Simulation summary

Task: estimate the r2SCAN+rVV10 result for Ag₂K₃O₂Rb₃ (space group R3̄m, No. 166).
Answer: unit-cell volume (hexagonal axes) 937.2 Å³ and number of formula units Z 3

Task: estimate the PET-OMat-S (machine-learned potential) result for FeHgPd₆ (space group P4/mmm, No. 123).
Answer: unit-cell volume 125.2 Å³, number of atoms in the cell 8 and volume per atom 15.65 Å³

Task: estimate the r2SCAN meta-GGA result for Cu₃O₄V (space group I4̄2m, No. 121).
Answer: unit-cell volume (16 atoms) 183.5 Å³ and volume per atom 11.47 Å³

Q: What does PET-OMat-S (machine-learned potential) give for Mo₃Ni₂RuSi₃ (space group P3m1, No. 156)?
A: The unit-cell volume (Z = 1) is 136.5 Å³.

Task: estimate the r2SCAN+rVV10 result for CrIr₂O₇ (space group Cmmm, No. 65).
Answer: unit-cell volume 1755 Å³ and number of atoms in the cell 160

Task: estimate the r2SCAN+rVV10 result for AuSbSr₂ (space group Fm3̄m, No. 225).
Answer: unit-cell volume (Z = 4) 480.8 Å³

Task: estimate the PET-OMAD-S (machine-learned potential) result for Zr3MoRu2 (space group P4/mmm).
Answer: unit-cell volume (Z = 1) 103.2 Å³ and volume per atom 17.21 Å³

Task: estimate the r2SCAN meta-GGA result for AsBaSb (space group P2₁/m, No. 11).
Answer: unit-cell volume 197.1 Å³ and number of formula units Z 2